DFT-r2SCAN predicts that the Au₃In₂ intermetallic has an excess volume relative to the pure elements of 0.81 %, a formation energy relative to the pure elements of -104.15 kJ/mol and an energy relative to the lowest-energy decomposition products of -3.55 kJ/mol.

PBEsol+DMFT gives delta-Al3Ni2 in P-3m1 (+2.25% shear strain between [1-100] and [0001]) a Sommerfeld parameter γ of 3.370 mJ/(mol K²).

DFT-r2SCAN predicts that CaBeOsO₅ in No. 15 has a convex hull distance ΔE_hull of 37 meV per atom, an E_coh of 5.66 eV atom⁻¹, a total density of states (TDOS) at E_F of 0.22 per eV per atom, a Sommerfeld constant without mass enhancement of 4.16 mJ/(mol K²), a ρ of 5.97 g/cc and an E_form (SOC) of -2.138 eV atom⁻¹.

r2SCAN, harmonic, at constant volume gives BaGa₂As₂O₇ in No. 155 a C_V(298 K) from r2SCAN harmonic phonons of 230 J/(mol K).